We ran r2SCAN meta-GGA on LiAlO2 (P41212) and found that its unit cell volume (Z = 4) is 166.2 Å³ and its volume per atom is 10.39 Å³.
We ran r2SCAN meta-GGA on Cs₅Li₃Al₆TiF₃₀ (Cm, no. 8) and found that its unit-cell volume is 1390 Å³ and its number of atoms in the cell is 90.
We ran DFT (PBEsol) on LaMoN₃ (R3c, no. 161) and found that its unit-cell volume (hexagonal axes, 30 atoms) is 381.0 Å³.
We ran rMS-RPBEl on TaNi₅ (F4̄3m, no. 216) and found that its unit-cell volume (24 atoms) is 277.7 Å³.
We ran DFT (PBEsol) on CdIrAlSn (Cmc21) and found that its conventional cell volume is 299.1 Å³ and its number of atoms in the cell is 16.
We ran SevenNet-l3i5 (machine-learned potential) on Sr3NiFe2O6 (P4/mmm) and found that its unit cell volume is 171.3 Å³, its number of formula units Z is 1 and its volume per atom is 14.28 Å³.
When Sr₃In₂O₅F₂ (I4/mmm, no. 139) is calculated with r2SCAN meta-GGA, the conventional cell volume (Z = 2) is 370.8 Å³ and the volume per atom is 15.45 Å³.
When C₄H₆O₂S₂ (P1̄, no. 2) is calculated with SevenNet-0+D3(BJ) (machine-learned potential) (remark: doubtful: it relaxed to a cell whose proportions differ from the given one's by over 8%), the cell volume (Z = 2) is 297.7 Å³.
We ran r2SCAN meta-GGA on ZrAuGa (P6₃/mmc, no. 194) and found that its volume of the unit cell (6 atoms) is 109.4 Å³ and its volume per atom is 18.24 Å³.
We ran PBE+U on Eu₂Co₁₄Al₃ (R3̄m, no. 166) and found that its conventional cell volume (hexagonal axes, Z = 3) is 766.6 Å³.
We ran r2SCAN+rVV10 on half-Heusler ZrPdSn and found that its unit cell volume is 254.4 Å³ and its number of formula units Z is 4.
We ran DFT (PBE) on vanadium dioxide (I4/m, no. 87) and found that its unit cell volume (24 atoms) is 289.9 Å³.